Formula	Space group	Theory	⟨V_Bader⟩(Ca) [Å^3]	⟨V_Bader⟩(Ni) [Å^3]	⟨V_Bader⟩(Ge) [Å^3]	⟨V_Bader⟩(H) [Å^3]
CaNiGeH	P4/nmm	r²SCAN	13.5	14.5	22.4	10.8